CaFeF5 (calcium iron fluoride) in P21/c, #14, V_{Ca}×, Ca-rich | r2SCAN+U | change in net magnetisation 2 Bohr magnetons